Pnma SnS(100) on I4/mmm Ca4As2O(101) by r2SCAN+rVV10 with HSE06 band edges => Ev(SnS) - Ev(Ca4As2O) -0.219 eV, Ec(SnS) - Ec(Ca4As2O) -0.850 eV
P21/m TiS3(001) on Imma Zn2SnO4(010) [spinel (110)] by r2SCAN+rVV10 with HSE06 band edges => Ev(TiS3) - Ev(Zn2SnO4) 0.381 eV, Ec(TiS3) - Ec(Zn2SnO4) -1.35 eV
cubic CsF (100)/cubic CsPbBr3 (100) heterointerface by r2SCAN+rVV10 with HSE06 band edges => Ev(CsF) - Ev(CsPbBr3) -4.09 eV, Ec(CsF) - Ec(CsPbBr3) 2.23 eV
monoclinic GaTe (20-1)/tetragonal AlInAs2 (001) [zincblende (100)] heterointerface by r2SCAN+rVV10 with HSE06 band edges => Ev(GaTe) - Ev(AlInAs2) -0.38 eV, Ec(GaTe) - Ec(AlInAs2) -0.12 eV
trigonal MgBr2 (0001)/rhombohedral Bi2GeTe4 (0001) heterointerface by r2SCAN+rVV10 with HSE06 band edges => Ev(MgBr2) - Ev(Bi2GeTe4) -2.74 eV, Ec(MgBr2) - Ec(Bi2GeTe4) 2.38 eV
rhombohedral Sr2NI (0001)/monoclinic LaNbO4 (22-1) heterointerface by r2SCAN+rVV10 with HSE06 band edges => Ev(Sr2NI) - Ev(LaNbO4) 1.24 eV, Ec(Sr2NI) - Ec(LaNbO4) -1.22 eV
tetragonal Bi2O2Se (103)/orthorhombic Sb2Se3 (101) heterointerface by r2SCAN+rVV10 with HSE06 band edges => Ev(Bi2O2Se) - Ev(Sb2Se3) -0.08 eV
orthorhombic InGaN2 (100) [wurtzite (11-20)]/monoclinic InGa3N4 (010) [wurtzite (11-20)] heterointerface by r2SCAN+rVV10 with HSE06 band edges => Ev(InGaN2) - Ev(InGa3N4) 0.0867 eV, Ec(InGaN2) - Ec(InGa3N4) -0.506 eV
SiC (110) (F-43m)/cubic Y3Al5O12 (110) heterointerface by r2SCAN+rVV10 with HSE06 band edges => Ev(SiC) - Ev(Y3Al5O12) 1.75 eV, Ec(SiC) - Ec(Y3Al5O12) -2.27 eV
P-4m2 AlInP2(100) [zincblende (110)] on P-4m2 AlInAs2(112) [zincblende (110)], fit 3 by r2SCAN+rVV10 (remark: not checked against measurements) => Ev(AlInP2) - Ev(AlInAs2) -0.48 eV, Ec(AlInP2) - Ec(AlInAs2) 0.19 eV
P-3m1 Hf2N2S(01-11) on Fm-3m MgS(100) by r2SCAN+rVV10 with HSE06 band edges => Ev(Hf2N2S) - Ev(MgS) 1.36 eV, Ec(Hf2N2S) - Ec(MgS) -0.726 eV
bixbyite Gd2O3 (110)/cubic ZnTe (110) heterointerface by r2SCAN+rVV10 with HSE06 band edges (remark: 4f levels left out) => Ev(Gd2O3) - Ev(ZnTe) -1.42 eV, Ec(Gd2O3) - Ec(ZnTe) 1.94 eV